First-principles data

With r²SCAN, we obtain for Zr4Ir [P-421c] a conventional cell volume (Z = 2) of 217.8 Å³ and a volume per atom of 21.78 Å³.